Crystal & Space group & Method & Minimum vanadium–oxygen bond distance d_min [Å] & Minimum iron–oxygen bond distance d_min [Å] \\
\hline
FeO12V5 & P1 & r2SCAN+U & 1.64 & 2.02 \\